{"formula": "Ba1 N4 W1 Zr1", "sg": "C2/m", "xc": "r2SCAN", "volume per atom [Å³/atom]": 17}
{"formula": "Ga1 La3 Mn1 Se7", "sg": "P63", "xc": "r²SCAN+rVV10", "u_rms of Se along c at 298 K [Å]": 0.100, "Se RMS displacement ⊥ c at 298 K [Å]": 0.097}
{"formula": "Ba2 S4 Sn1", "sg": "Ama2", "xc": "r²SCAN+rVV10 and r²SCAN", "single-crystal elastic constant C44 [GPa]": 16.3, "single-crystal elastic constant C55 [GPa]": 15.4, "single-crystal elastic constant C66 [GPa]": 18.4}
{"formula": "a-La–Hf–Al–O (15 at.% La, 12.4 at.% Hf, 10.1 at.% Al and 62.5 at.% O)", "xc": "r²SCAN+rVV10", "remark": "a learned potential made the glass; this method failed its lab check; its conductivities tend to be low", "Allen–Feldman thermal conductivity κ_AF at T = 100 K [W/(m K)]": 0.382, "Allen–Feldman thermal conductivity κ_AF at T = 150 K [W/(m K)]": 0.525, "Allen–Feldman thermal conductivity κ_AF at T = 200 K [W/(m K)]": 0.630, "Allen–Feldman thermal conductivity κ_AF at T = 250 K [W/(m K)]": 0.704, "Allen–Feldman thermal conductivity κ_AF at T = 400 K [W/(m K)]": 0.822, "Allen–Feldman thermal conductivity κ_AF at T = 500 K [W/(m K)]": 0.858}
{"formula": "Al2 Mn1 Rh1", "sg": "I4/mmm", "xc": "r2SCAN", "shear modulus G [GPa]": 70, "Young's modulus of elasticity [GPa]": 181}
{"formula": "alpha-Ga4GeO8", "sg": "C2/m", "xc": "r2SCAN", "shear modulus G [GPa]": 82, "Young's modulus of elasticity [GPa]": 214}
{"formula": "wurtzite-derived Zn2PN3", "xc": "r²SCAN+rVV10", "shear modulus G [GPa]": 104, "Young's modulus of elasticity [GPa]": 266}
{"formula": "InGaP2(100) (P-4m2) [zincblende (110)]/SiGe(110) (F-43m) stack", "xc": "r²SCAN+rVV10", "remark": "not checked against measurements", "valence band discontinuity ΔE_v (positive if higher in InGaP2) [eV]": -0.58, "conduction band discontinuity ΔE_c (positive if higher in InGaP2) [eV]": 0.12}
{"formula": "Fe2 Pt2 V1", "case": "(001) slab, about 8 Å thick ({110} on the underlying tetragonal axes), with Ni for the outermost Pt", "xc": "r2SCAN", "remark": "doubtful", "net spin moment [μB/atom]": 0.9}
{"formula": "Ca2 Zn1", "sg": "I4/mmm", "xc": "r2SCAN", "absolute value of eQV_zz/h at the zinc nucleus [MHz]": 0.732, "maximum zinc nuclear quadrupole resonance (NQR) frequency [MHz]": 0.220}
{"formula": "Cd1 S3 Zn2", "sg": "Cc", "case": "at 300 K", "xc": "r2SCAN", "median heat-carrier MFP [nm]": 240, "median speed of heat-carrying phonons [km/s]": 2.5, "median lifetime of heat-carrying phonons [ps]": 86}
{"formula": "P1 Rh1 Sc1", "sg": "P-62m", "xc": "r2SCAN", "E_form [eV atom⁻¹]": -1.4}